r²SCAN predicts that Cu3Mn2Cl10 in C2/m has a cell volume (Z = 2) of 651.3 Å³.

GGA-PBE predicts that alpha-quartz germania in P3_121 has a cell volume (Z = 3) of 128.6 Å³.

GGA-PBEsol predicts that YCdSn2 in Amm2 has a cell volume of 207.8 Å³ and a number of formula units Z of 2.

HSE gives SrOs2O6 in P-31m a cell volume of 124.8 Å³, a number of atoms in the cell of 9 and a volume per atom of 13.86 Å³.

GGA-PBEsol predicts that Pb4SnSSe4 in C2/m has a cell volume of 547.9 Å³, a number of atoms in the cell of 20 and a volume per atom of 27.39 Å³.

GGA-PBEsol predicts that HfTiO4 in C2/m has a cell volume (24 atoms) of 304.8 Å³.

rev-vdW-DF2 gives MgPbS2 in P-6m2 a cell volume (8 atoms) of 238.3 Å³.

WC predicts that MgGaAlO4 in Imma has a cell volume (28 atoms) of 283.2 Å³ and a volume per atom of 10.11 Å³.

EAM (force field) predicts that Pd4Cu in Fmmm has a cell volume of 284.8 Å³ and a number of atoms in the cell of 20.

GGA-PBEsol predicts that Hf2ZnAl in Amm2 has a cell volume (Z = 2) of 145.4 Å³.

r2SCAN+D3(BJ)-ATM+SOC predicts that Ga4Te2SeS in P3m1 has a cell volume of 215.2 Å³ and a number of formula units Z of 1.

MACE-MPA-0 (machine-learned potential) predicts that HfW2N3 in P-3m1 (remark: doubtful: it relaxed to a cell whose proportions differ from the given one's by over 8%) has a cell volume (Z = 1) of 65.81 Å³.

r2SCAN+U gives CoFe3In4O12 in P2_1/m a cell volume (40 atoms) of 470.4 Å³.

HISS predicts that CdY3Al2 in P4/mmm has a cell volume (6 atoms) of 145.3 Å³.

GGA-PBEsol predicts that VNb5N3 in Cm has a cell volume (18 atoms) of 229.0 Å³ and a volume per atom of 12.72 Å³.

r²SCAN gives Sr3Co2RhIr3Ge6 in F222 a cell volume (60 atoms) of 1116 Å³.